Calculated properties

GdZnGe in P6$_{3}$/mmc, No. 194 by r2SCAN → volume of the conventional unit cell 247.0 Å³, number of atoms in the cell 12
Al4N3P in I-42m by r2SCAN → cell volume V (Z = 2) 199.0 Å³
Nb$_{2}$VW$_{9}$ in Immm, No. 71 by PET-OMAD-S (machine-learned potential) → cell volume (24 atoms) 378.0 Å³
rock-salt LaO in Fm-3m by rVV10 → unit cell volume 140.6 Å³, number of formula units Z 4, volume per atom 17.57 Å³
Gd$_{2}$GaAlO$_{6}$ in C2/m, No. 12 by MACE-MPA-0 (machine-learned potential) → unit-cell volume 240.4 Å³, number of atoms in the cell 20
In6AlSb7 in R3 by PBEsol → cell volume V (hexagonal axes) 1420 Å³, number of formula units Z 3
InSb$_{2}$AlN$_{4}$ in P$\bar{4}$m2, No. 115 by LDA → cell volume V (8 atoms) 122.5 Å³
Tl$_{2}$MnCl$_{6}$ in Fm$\bar{3}$m, No. 225 by PBE → cell volume V (Z = 4) 989.6 Å³
Pd$_{2}$CuAg in R$\bar{3}$m, No. 166 by r2SCAN+rVV10 → unit cell volume (hexagonal axes, Z = 3) 173.4 Å³
Hf(TeO$_{3}$)$_{2}$ in P$\bar{3}$, No. 147 by PBE → unit cell volume 195.8 Å³, number of formula units Z 1
Ag$_{2}$SnSSe$_{2}$ in Cmc2$_{1}$, No. 36 by r2SCAN → cell volume (Z = 4) 638.3 Å³, volume per atom 26.60 Å³
PbSi$_{7}$C$_{2}$Ge$_{6}$ in Imm2, No. 44 by PBEsol → volume of the unit cell 592.8 Å³, number of formula units Z 2, volume per atom 18.53 Å³
LiCaRuGa$_{3}$ in R3m, No. 160 by PET-OMat-S (machine-learned potential) → unit cell volume (hexagonal axes) 323.7 Å³, number of atoms in the cell 18, volume per atom 17.98 Å³
Pt$_{6}$CoIrSi$_{8}$ in Cm, No. 8 by PBEsol → volume of the unit cell 458.5 Å³, number of formula units Z 2
Heusler Co$_{2}$MnSn by HSE12s (remark: doubtful) → cell volume V 257.4 Å³, number of formula units Z 4
Cs$_{2}$Pb$_{2}$Br$_{3}$I$_{3}$ in Pmm2, No. 25 by PBE → unit cell volume 480.4 Å³, number of formula units Z 1